DFT results

1. LaI3 (Cmcm): r²SCAN+rVV10 E_exfol 14.4 meV/Å^2, exfoliation energy per unit area without the van der Waals term 2.7 meV/Å^2
2. Ni5SbSe2 (I4/mmm): r²SCAN+rVV10 E_exfol 30.6 meV/Å^2, energy cost per atom of exfoliating a layer 52 meV/atom, monolayer density of states at the Fermi level 0.63 per eV per atom, monolayer WF 4.84 eV, vertical distance between the top and bottom atoms of a layer 6.39 Å